Computed values

compound	space group	theory	result
cubic HfB	-	DFT-r2SCAN	volume of the conventional unit cell (Z = 4) 112.3 Å³
VNi2Al	Fm-3m	optB88-vdW	volume of the conventional unit cell (16 atoms) 194.0 Å³; volume per atom 12.13 Å³
ScSbY2O6	R3	DFT-r2SCAN	volume of the conventional unit cell (hexagonal axes, Z = 6) 824.2 Å³
CuNiMnTe3	P21/m	r2SCAN+rVV10	volume of the conventional unit cell (12 atoms) 273.8 Å³
GaIn3N4	Cm	PET-OMat-S (machine-learned potential)	volume of the conventional unit cell 239.1 Å³; number of atoms in the cell 16
SnNiY	Pnma	DFT-r2SCAN	volume of the conventional unit cell (Z = 4) 243.0 Å³; volume per atom 20.25 Å³
Tc3W2TaZr4C5	P4/mmm	DFT-r2SCAN	volume of the conventional unit cell (Z = 1) 201.8 Å³
ZrLiKS3	Cmcm	DFT-HSE06	volume of the conventional unit cell 531.4 Å³; number of atoms in the cell 24
TaV3N	Pm-3m	SG4	volume of the conventional unit cell (5 atoms) 62.10 Å³
Ga4AlBP4Sb2	Cm	DFT-PBEsol	volume of the conventional unit cell (24 atoms) 502.5 Å³
calcite-type NaNO3	-	LAK	volume of the conventional unit cell (hexagonal axes) 349.2 Å³; number of atoms in the cell 30
MgCu2SiTe4	I-4	HSEsol	volume of the conventional unit cell (Z = 2) 435.4 Å³; volume per atom 27.21 Å³
In3BAsSb3	Pm	DFT-HSE06	volume of the conventional unit cell 229.9 Å³; number of atoms in the cell 8
BiSc3S6	R3	DFT-r2SCAN	volume of the conventional unit cell (hexagonal axes) 675.9 Å³; number of atoms in the cell 30
CuCoTeO6	Pc	r2SCAN+U	volume of the conventional unit cell (18 atoms) 179.6 Å³
ReNF4	I4	r2SCAN+rVV10	volume of the conventional unit cell 160.3 Å³; number of formula units Z 2